Simulation summary

As measured, VPt3 (phase not stated) has an ordered moment of 1 μB (for V, 1.7 K, atomically ordered). DFT (r2SCAN) gives intermetallic VPt3 (space group Pmmn) a largest spin moment within a sphere of 0.96 μB.

hybrid DFT (HSE06) gives intermetallic TaTi2Mo9 (space group Immm) a density of states within about 0.4 eV of the Fermi level of 0.494 states/eV per atom and an energy of mixing from TiMo3 and TaMo3 in the Immm structure of 1.211 meV/atom.

DFT (r2SCAN) gives intermetallic Rh2PtZn (space group I-4m2) a states at the Fermi level of 0.79 per eV per atom.

r2SCAN+rVV10 predicts that amorphous germanium-sulfur (36 at.% Ge and 64 at.% S) (remark: a learned potential made the glass) has an electronic dielectric constant of 5.10 and a static dielectric constant of 7.81.

DFT (r2SCAN) gives the magnesium nickel iridium boride Mg2NiIr5B2 (space group P4/mbm) a sizes of spin moments (with spin-orbit coupling, Ni) of 0.82 μB.

DFT (r2SCAN) predicts that intermetallic ScRh5 (space group Cmmm) has a unscreened plasma energy of free electrons of 4.95 eV, a least unscreened plasma energy over polarisations of 3.74 eV, a lowest plasmon of 9.67 eV, a plasmonic quality −ε1/ε2 at 633 nm of 0.53, a sunlight absorbed by an opaque piece of 27 % and a daylight through a 10 nm film of 13 %.

hybrid DFT (HSE06) predicts that Cs2TiO(P2O7) (space group P212121) has a calculated least direct gap of 5.56 eV and a calculated band gap with spin-orbit coupling of 5.56 eV.

DFT (r2SCAN) predicts that intermetallic Ba2Cu7Al12 (space group P-6) has a states at the Fermi level per eV per atom of its element (Ba 5d) of 0.46, a states at the Fermi level per eV per atom of its element (Cu 3d) of 0.083 and a states at the Fermi level per eV per atom of its element (Al 3p) of 0.31.

SevenNet-0 (machine-learned potential) gives intermetallic ReFe2In (space group Fm-3m) a lowest optical phonon at the zone centre (negative if imaginary) of 33.46 cm⁻¹.

DFT-PBEsol gives intermetallic LaAu4Pd (space group F-43m) a volume of 19.4 Å³/atom.

WC predicts that AgAu2PSe4 (space group I-42m) has a volume of 24.3 Å³/atom.

r2SCAN with HSE06 band edges predicts that Ti in an interstitial position (Ti_i) in zinc-blende GaAs (space group F-43m) (in the growth that favours it most) (remark: further charges may be stable) has a formation energy with Fermi level at valence band top (charge +4) of 2.21 eV, a formation energy with Fermi level at valence band top (charge +3) of 1.78 eV, a formation energy with Fermi level at valence band top (charge +2) of 1.70 eV and a formation energy with Fermi level at valence band top (charge +1) of 2.14 eV.

r2SCAN+rVV10 gives C10H10Cl2HgN6O2 (space group P-1) an elastic constant (C44) of 13.2 GPa, an elastic constant (C55) of 6.2 GPa, an elastic constant (C66) of 10.7 GPa, an elastic constant (C14) of -1.6 GPa, an elastic constant (C15) of 0.2 GPa and an elastic constant (C16) of -2.4 GPa.

DFT-PBEsol predicts that Ni3GeTe2 (space group P63/mmc) has a net moment of 0.00 μB/atom.

DFT (r2SCAN) predicts that K2SF2Cl4 (space group I4/mmm) has a hole mass (harmonic mean over directions) of 1.562 m_e.

r2SCAN with HSE06 band edges predicts that La on the Sr site (La_Sr) in strontium lanthanum indium oxide SrLaInO4 (space group Pca21) has a transition level above valence band (+1/-1) of 4.12 eV and a transition level below conduction band (+1/-1) of 0.19 eV.